Calculated properties

We ran r2SCAN on ZnPdEr [P6̄2m] and found that its reflectance dip wavelength is 520 nm and its dip reflectance is 46 %. When Ba2ZnGa2 [Immm] is calculated with r2SCAN, the reflectance dip wavelength is 450 nm and the dip reflectance is 41 %. We ran r²SCAN+rVV10 on PtTa₂Se₂S₄ [C2/m] and found that its reflectance dip wavelength is 700 nm and its dip reflectance is 28 %. When Nb3CuAl3Si2 [P-62m] is calculated with r2SCAN, the reflectance dip wavelength is 520 nm and the dip reflectance is 39 %. We ran r2SCAN on Ru₅Nb₄Sc [P4/mmm] and found that its reflectance dip wavelength is 720 nm and its dip reflectance is 51 %. When Ru₅Hf₄Mg [P4/mmm] is calculated with r2SCAN, the reflectance dip wavelength is 500 nm and the dip reflectance is 44 %. We ran r2SCAN on DyCuAs2 [P4/nmm] and found that its reflectance dip wavelength is 480 nm and its dip reflectance is 38 %. When LiAu3 [Pm-3m] is calculated with r2SCAN, the reflectance dip wavelength is 480 nm and the dip reflectance is 44 %. When Cr₂TeSe₂ [Immm] is calculated with r2SCAN, the reflectance dip wavelength is 600 nm and the dip reflectance is 35 %. We ran r2SCAN on InAu₄GeSb₂ [Fmmm] and found that its reflectance dip wavelength is 670 nm and its dip reflectance is 76 %. When Y₃La₄CaSe₈ [R3̄m] is calculated with r²SCAN+rVV10, the reflectance dip wavelength is 420 nm and the dip reflectance is 7 %. When CrSb₂F [I4/mmm] is calculated with r2SCAN, the reflectance dip wavelength is 490 nm and the dip reflectance is 53 %. We ran r2SCAN on CaBaSi₄ [Pbam] and found that its reflectance dip wavelength is 420 nm and its dip reflectance is 35 %. We ran r²SCAN+rVV10 on Bi₂Pd₂Sr [P2₁/m] and found that its reflectance dip wavelength is 480 nm and its dip reflectance is 30 %. When ZrSb [P6₃/mmc] is calculated with r²SCAN+rVV10, the reflectance dip wavelength is 640 nm and the dip reflectance is 41 %. When LaSnSb2 [P4/nmm] is calculated with r²SCAN+rVV10, the reflectance dip wavelength is 520 nm and the dip reflectance is 55 %. We ran r2SCAN on Ir₂VMg [P4/mmm] and found that its reflectance dip wavelength is 570 nm and its dip reflectance is 53 %. When NP-SnPtLa is calculated with r2SCAN, the reflectance dip wavelength is 620 nm and the dip reflectance is 40 %. We ran r2SCAN on GaIn₂MgSr [I4̄m2] and found that its reflectance dip wavelength is 420 nm and its dip reflectance is 56 %. We ran r2SCAN on Ga₂Zn₂Hf [Cmcm] and found that its reflectance dip wavelength is 500 nm and its dip reflectance is 52 %. We ran r2SCAN on Zn₆RuSr₂ [P3̄m1] and found that its reflectance dip wavelength is 400 nm and its dip reflectance is 58 %. When GaNiFe₂N [P4/mmm] is calculated with r2SCAN, the reflectance dip wavelength is 420 nm and the dip reflectance is 43 %. When CuIrTa [Imm2] is calculated with r2SCAN, the reflectance dip wavelength is 570 nm and the dip reflectance is 48 %. We ran r2SCAN on Co [Fm3̄m] and found that its reflectance dip wavelength is 430 nm and its dip reflectance is 50 %.